First-principles data

rhombohedral lanthanum aluminate in R-3c, no. 167, Mg on the Al site (Mg_Al), at the defect's most favorable μ limit by r²SCAN with HSE06 band edges (remark: further charges may be stable) -> formation energy with Fermi level at valence band top (charge -1) 2.15 eV
BiMgVO5 in P21/c, Mg vacancy, in the growth that favours it most by r²SCAN with HSE06 band edges (remark: further charges may be stable) -> formation energy with Fermi level at valence band top (charge +3) 1.68 eV, formation energy with Fermi level at valence band top (charge +2) 2.26 eV, formation energy with Fermi level at valence band top (charge +1) 3.34 eV, formation energy with Fermi level at valence band top (charge 0) 4.60 eV, formation energy with Fermi level at valence band top (charge -1) 5.29 eV, formation energy with Fermi level at valence band top (charge -2) 6.71 eV
MgScYAl in F-43m, no. 216 by DFT (LDA) (remark: without LO-TO splitting) -> top optical phonon 264 cm⁻¹
La2Pt4Al3Si in P-4m2, no. 115 by DFT-r2SCAN -> resistivity times mean free path along worst axis 51.0 ×10⁻¹⁶ Ω m²
(0001) CaSnIrO6 surface in P-31c, no. 163, a half-occupied layer of Ca termination above 3 O, from the bulk band edges by DFT-r2SCAN -> surface ionization energy 4.94 eV
Sr6MgW4O18 in P1, no. 1 by r²SCAN+U shifted to the HSE06 gap -> refractive index at long wavelengths 2.06, electronic permittivity 4.23, refractive index at 589 nm 2.21, birefringence at long wavelengths 0.145, birefringence at 589 nm 0.313, onset of direct absorption at 1 per μm 2.06 eV
ZrMn3Pt12 in P4/mmm, no. 123 by DFT-r2SCAN -> plasma frequency 4.12 eV, rms Fermi velocity 3.79 ×10⁵ m/s, resistivity times mean free path 12.5 ×10⁻¹⁶ Ω m², lowest plasma frequency 3.51 eV, highest plasma frequency 4.39 eV, resistivity times mean free path along best axis 11.2 ×10⁻¹⁶ Ω m²
BaBiSbO6 in P-31c, no. 163 by DFT-r2SCAN -> nearest neighbours (Sb–O) 2.00 Å, nearest neighbours (Bi–O) 2.11 Å, nearest neighbours (Ba–O) 2.72 Å